formula & space group & method & remark & result \\
\hline
intermetallic Y$_3$Pt$_3$Al$_8$ & C2/m, #12 & DFT-r2SCAN & - & elastic tensor component C$_{44}$ 77.3 GPa; elastic tensor component C$_{55}$ 43.8 GPa; elastic tensor component C$_{66}$ 61.2 GPa; elastic tensor component C$_{15}$ -14.6 GPa; elastic tensor component C$_{25}$ -21.2 GPa; elastic tensor component C$_{35}$ 17.0 GPa \\
Ti$_4$C$_2$BiSb & P$\bar{6}$m2, #187 & DFT-r2SCAN & - & elastic tensor component C$_{11}$ 200 GPa; elastic tensor component C$_{12}$ 151 GPa; elastic tensor component C$_{13}$ 74.3 GPa; elastic tensor component C$_{33}$ 209 GPa; elastic tensor component C$_{44}$ 73.1 GPa \\
CuPtS$_4$ (copper platinum sulfide) & C2/c, #15 & r2SCAN+rVV10 & - & elastic tensor component C$_{46}$ -1.9 GPa \\
Mo5Rh4Pd & P4/mmm & DFT-r2SCAN & - & elastic tensor component C$_{11}$ 560 GPa; elastic tensor component C$_{12}$ 78.6 GPa; elastic tensor component C$_{13}$ 199 GPa; elastic tensor component C$_{33}$ 442 GPa; elastic tensor component C$_{44}$ 179 GPa; elastic tensor component C$_{66}$ 72.0 GPa \\
Y$_6$PtS$_5$ (yttrium platinum sulfide) & C2/m, #12 & DFT-r2SCAN & - & elastic tensor component C$_{44}$ 66.8 GPa; elastic tensor component C$_{55}$ 67.6 GPa; elastic tensor component C$_{66}$ 52.6 GPa; elastic tensor component C$_{15}$ -19.7 GPa; elastic tensor component C$_{25}$ 20.9 GPa; elastic tensor component C$_{35}$ 0.5 GPa \\
intermetallic MgZrRh & P4/nmm, #129 & DFT-r2SCAN & - & elastic tensor component C$_{11}$ 180 GPa; elastic tensor component C$_{12}$ 77.8 GPa; elastic tensor component C$_{13}$ 59.8 GPa; elastic tensor component C$_{33}$ 103 GPa; elastic tensor component C$_{44}$ 66.2 GPa; elastic tensor component C$_{66}$ 63.1 GPa \\
intermetallic Ca$_2$Au$_3$ & P4/mbm, #127 & DFT-r2SCAN & elastically unstable & elastic tensor component C$_{11}$ 61.8 GPa; elastic tensor component C$_{12}$ 63.1 GPa; elastic tensor component C$_{13}$ 49.8 GPa; elastic tensor component C$_{33}$ 82.6 GPa; elastic tensor component C$_{44}$ 31.7 GPa; elastic tensor component C$_{66}$ 25.9 GPa \\
PtSbS$_4$ & C2/m, #12 & r2SCAN+rVV10 & - & elastic tensor component C$_{44}$ 32.6 GPa; elastic tensor component C$_{55}$ 13.4 GPa; elastic tensor component C$_{66}$ 8.8 GPa; elastic tensor component C$_{15}$ -3.4 GPa; elastic tensor component C$_{25}$ -1.9 GPa; elastic tensor component C$_{35}$ -11.1 GPa \\
Sc$_2$NiPtSb$_2$ (scandium nickel platinum antimonide) & Pm, #6 & DFT-r2SCAN & - & elastic tensor component C$_{46}$ 4.0 GPa \\
RuP$_3$O$_9$ & P2$_1$/c, #14 & DFT-r2SCAN & - & elastic tensor component C$_{11}$ 125 GPa; elastic tensor component C$_{12}$ 24.9 GPa; elastic tensor component C$_{13}$ 24.3 GPa; elastic tensor component C$_{22}$ 85.5 GPa; elastic tensor component C$_{23}$ 18.0 GPa; elastic tensor component C$_{33}$ 117 GPa \\
Sc6RhAu5 & Cmmm & DFT-r2SCAN & - & elastic tensor component C$_{44}$ 40.4 GPa; elastic tensor component C$_{55}$ 47.3 GPa \\
SrBiMn$_2$O$_6$ (strontium bismuth manganese oxide) & Cm, #8 & r2SCAN+U & - & elastic tensor component C$_{46}$ 1.0 GPa \\
hexagonal LiZnSb & P63mc & DFT-r2SCAN & - & elastic tensor component C$_{11}$ 99.9 GPa; elastic tensor component C$_{12}$ 43.0 GPa; elastic tensor component C$_{13}$ 18.0 GPa; elastic tensor component C$_{33}$ 106 GPa; elastic tensor component C$_{44}$ 28.3 GPa \\
Y$_3$Cu$_2$Si$_4$ (yttrium copper silicide) & C2/m, #12 & DFT-r2SCAN & - & elastic tensor component C$_{44}$ 81.3 GPa; elastic tensor component C$_{55}$ 70.6 GPa; elastic tensor component C$_{66}$ 78.4 GPa; elastic tensor component C$_{15}$ -21.9 GPa; elastic tensor component C$_{25}$ -4.0 GPa; elastic tensor component C$_{35}$ -24.7 GPa \\
BaRhSn$_2$Ge (barium rhodium tin germanide) & I4mm, #107 & DFT-r2SCAN & - & elastic tensor component C$_{11}$ 106 GPa; elastic tensor component C$_{12}$ 50.3 GPa; elastic tensor component C$_{13}$ 51.2 GPa; elastic tensor component C$_{33}$ 117 GPa; elastic tensor component C$_{44}$ 33.0 GPa; elastic tensor component C$_{66}$ 37.3 GPa \\
Pd$_8$SnP$_2$ (palladium tin phosphide) & C2/m, #12 & DFT-r2SCAN & - & elastic tensor component C$_{44}$ 36.8 GPa; elastic tensor component C$_{55}$ 49.4 GPa; elastic tensor component C$_{66}$ 16.7 GPa; elastic tensor component C$_{15}$ -11.0 GPa; elastic tensor component C$_{25}$ -7.3 GPa; elastic tensor component C$_{35}$ -9.8 GPa \\